Simulation summary

When the (101) face of Hg-1212 (HgCu2CaBa2O6) (CuO-terminated, with Ba beneath, from the bulk band edges) is calculated with DFT-r2SCAN, the surface ionization energy is 3.34 eV. When the (10-11) surface of BaCa2Te3 (space group P-3m1) (ending in half a plane of Ba over Te, from the bulk band edges) is calculated with DFT-HSE06, the surface ionization energy is 4.35 eV.